O7 V4 [P1̄], transition: Curie by r2SCAN+U fit to orders => mean-field Curie temperature from energy mapping 244 K, Curie–Weiss temperature ΘCW from exchange parameters fitted to magnetic orderings 156 K, magnon band width W_mag (fit to spin configurations) 203 meV, spin-wave stiffness constant from a fit to the energies of magnetic configurations 122 meV Å²; vs measured: Curie-Weiss temperature = -20 K (fit above the metal-insulator transition)